Calculated properties

Formula, Space group, Method, Result
tetragonal Sr4CoCuAg2N2, I4/mmm, PBEsol, enthalpy of formation -0.37 eV atom⁻¹
tetragonal YCu2Zn2, P4/nmm, r2SCAN, product of resistivity and electron mean free path along the least favourable axis 15.1 ×10⁻¹⁶ Ω m²